We ran r²SCAN on CoNi2Ru (I4/mmm) and found that its unit cell volume (16 atoms) is 177.9 Å³ and its volume per atom is 11.12 Å³.
We ran r2SCAN+SOC on tetragonal Ag2CdSiTe4 (I-42m) and found that its volume of the unit cell is 505.5 Å³ and its number of atoms in the cell is 16.
We ran GGA-PBEsol on rhombohedral Ga2Al5P4Sb3 (R3m) and found that its cell volume (hexagonal axes, 42 atoms) is 1000 Å³.
We ran GGA-PBE on B7O9F3 (R3) and found that its conventional cell volume (hexagonal axes, 57 atoms) is 1511 Å³.
When monoclinic RbCuTe (C2/m) is calculated with r2SCAN+rVV10, the unit cell volume is 377.2 Å³ and the number of atoms in the cell is 12.
We ran PET-OMat-S (machine-learned potential) on orthorhombic indium(II) sulfide (Pnnm) and found that its cell volume V (8 atoms) is 214.7 Å³.
When BaAgGe3 (I4mm) is calculated with MS1, the unit cell volume is 227.6 Å³ and the number of atoms in the cell is 10.
We ran PET-MAD-S 1.6 (machine-learned potential) on cubic sodium tetrathioarsenate (I-43m) and found that its cell volume V (Z = 2) is 349.9 Å³.
When tetragonal CoCuAl (I4mm) is calculated with GGA-PBEsol, the unit cell volume (Z = 2) is 69.10 Å³.
When PdIr3GeSi3 (Pm) is calculated with GGA-PBEsol, the unit cell volume is 116.2 Å³ and the number of atoms in the cell is 8.
When tetragonal Ti2HfBi (P4/mmm) is calculated with GGA-PBEsol, the cell volume (Z = 1) is 77.81 Å³ and the volume per atom is 19.45 Å³.
When Fr2Cs3NaH6 (Cm) is calculated with GGA-PBEsol, the unit cell volume is 670.5 Å³ and the number of formula units Z is 2.
We ran SevenNet-l3i5 (machine-learned potential) on BaAg2GeSe4 (I-42m) and found that its unit cell volume is 445.9 Å³, its number of atoms in the cell is 16 and its volume per atom is 27.87 Å³.
We ran vdW-DF-cx on tetragonal LaAuZnGa2 (I-4m2) and found that its volume of the unit cell is 199.7 Å³, its number of formula units Z is 2 and its volume per atom is 19.97 Å³.
When BaTiV2O8 (P-3m1) is calculated with r²SCAN, the volume of the unit cell is 186.8 Å³, the number of atoms in the cell is 12 and the volume per atom is 15.56 Å³.
We ran MACE-MPA-0 (machine-learned potential) on hexagonal CaCdGe (P-62m) and found that its volume of the unit cell (9 atoms) is 210.4 Å³.